Computed values

Compound, Symmetry, Method, Remark, Result
lithium niobite (LiNbO2), -, PET-MAD-S 1.6 (machine-learned potential), -, conventional cell volume (Z = 2) 76.48 Å³
LiBrF6, "R-3m, no. 166", hybrid DFT (HSE06), -, conventional cell volume (hexagonal axes) 419.8 Å³; number of formula units Z 3
La2Ir4Ge3As, "P-4m2, no. 115", DFT (r2SCAN), -, conventional cell volume (Z = 1) 187.2 Å³
Na2PtCl6, "Fm-3m, no. 225", MACE-MPA-0 (machine-learned potential), -, conventional cell volume (Z = 4) 927.0 Å³
beta-Ti3Au, Pm-3n, EAM (force field), -, conventional cell volume (8 atoms) 147.2 Å³
In2SbBi, I-42d, hybrid DFT (HSE06), -, conventional cell volume 586.9 Å³; number of formula units Z 4; volume per atom 36.68 Å³
LiMnCrCl6, "R3, no. 146", DFT (PBE), -, conventional cell volume (hexagonal axes) 591.6 Å³; number of atoms in the cell 27
Zn3S2Se, "P31m, no. 157", PET-OMat-S (machine-learned potential), -, conventional cell volume 255.8 Å³; number of formula units Z 2
HfNiPdSn, "F-43m, no. 216", PET-OMat-S (machine-learned potential), -, conventional cell volume (16 atoms) 268.5 Å³
RuNiCuAl3, Amm2, DFT (r2SCAN), -, conventional cell volume 156.4 Å³; number of formula units Z 2
Ba2In17, "R-3m, no. 166", DFT (r2SCAN), -, "conventional cell volume (hexagonal axes, 57 atoms) 1631 Å³"
Sc2NS, "R3m, no. 160", hybrid DFT (HSE06), -, "conventional cell volume (hexagonal axes, 12 atoms) 171.5 Å³"
Li3ZnInSi2, "I212121, no. 24", r2SCAN+rVV10, -, conventional cell volume 458.1 Å³; number of formula units Z 4
SrMg2P2, "I4/mmm, no. 139", hybrid DFT (HSE06), -, conventional cell volume (10 atoms) 225.3 Å³
L12 YIn3, -, PET-MAD-S 1.6 (machine-learned potential), -, conventional cell volume 98.15 Å³; number of atoms in the cell 4; volume per atom 24.54 Å³
SrRh3Sb2, "P6/mmm, no. 191", DFT (r2SCAN), -, conventional cell volume (6 atoms) 122.1 Å³
HfNiRu5Zn, "Amm2, no. 38", MACE-MPA-0 (machine-learned potential), -, conventional cell volume (16 atoms) 231.8 Å³
Mn2VPb2O8, "P21/m, no. 11", PBE+U, -, conventional cell volume (Z = 2) 413.4 Å³
BST 50/50, "Fm-3m, no. 225", vdW-DF2, -, conventional cell volume (40 atoms) 528.0 Å³; volume per atom 13.20 Å³
Hg4SnSe3Te2, R3m, DFT (PBEsol), -, "conventional cell volume (hexagonal axes, 30 atoms) 751.7 Å³"
CsLuF4, "Cmcm, no. 63", DFT (r2SCAN), -, conventional cell volume (24 atoms) 498.7 Å³; volume per atom 20.78 Å³
gadolinium titanium tantalate, "Pna21, no. 33", DFT (r2SCAN), -, conventional cell volume 428.8 Å³; number of formula units Z 4; volume per atom 11.91 Å³
MgFePt2, "P4/mmm, no. 123", DFT (r2SCAN), -, conventional cell volume 59.28 Å³; number of formula units Z 1
Hf2(CN2)N2, "P-3m1, no. 164", DFT (r2SCAN), -, conventional cell volume (Z = 1) 86.03 Å³; volume per atom 12.29 Å³
Ti2BC, "Pmma, no. 51", DFT (r2SCAN), -, conventional cell volume 340.2 Å³; number of atoms in the cell 32; volume per atom 10.63 Å³
HfWSi, "Pnma, no. 62", DFT (r2SCAN), -, conventional cell volume 196.9 Å³; number of formula units Z 4
ScInAl2N4, P2/m, PET-MAD-S 1.6 (machine-learned potential), -, conventional cell volume (8 atoms) 80.30 Å³
Sb4GaNAs4, I-4, MACE-MPA-0 (machine-learned potential), doubtful: it relaxed to a cell whose proportions differ from the given one's by over 8%, conventional cell volume (Z = 2) 543.6 Å³
rhombohedral lanthanum oxide fluoride, -, PET-OMat-S+D3(BJ) (machine-learned potential), -, "conventional cell volume (hexagonal axes, Z = 6) 285.0 Å³"
CoNiAl2, P21, EAM (force field), -, conventional cell volume 93.66 Å³; number of formula units Z 2; volume per atom 11.71 Å³
MnCoSi2, "C2/m, no. 12", MACE-MPA-0 (machine-learned potential), -, conventional cell volume 83.24 Å³; number of atoms in the cell 8
dinickel boride, "P63/mmc, no. 194", PET-OMat-S (machine-learned potential), -, conventional cell volume 55.88 Å³; number of atoms in the cell 6; volume per atom 9.313 Å³